r2SCAN meta-GGA predicts that UON in Pnma has a distance to the next valence band of its spin of 0.04 eV. r2SCAN+rVV10 shifted to the HSE06 gap gives C14H22CoN4O12 in P-1 an onset of direct absorption at 1 per μm of 4.04 eV, a calculated onset above band gap of 0.09 eV, an onset of direct absorption at 10 per μm of 4.09 eV, a direct absorption at 589 nm of 0.00 per μm and an efficiency of an ideal solar cell 0.5 μm thick by direct absorption of 0.0 %. r2SCAN with HSE06 band edges predicts that a fluorine-for-sulfur substitution in DyPS4 in I41/acd (32g (0.09, 0.11, 0.0)) has an emission width at 300 K (electron capture at charge 0) of 0.55 eV. r2SCAN meta-GGA predicts that Ba3Ag4Zn4 in Immm has a volume of 26 Å³/atom.